Simulation summary

## Co2AlO4 (Imma)
r2SCAN results
net moment per formula unit: 0.00 μB

## NdCuIn3 (I4mm)
HSE06 results
remark: another spin order may be lower
M$_{tot}$: 3.11 μB per formula unit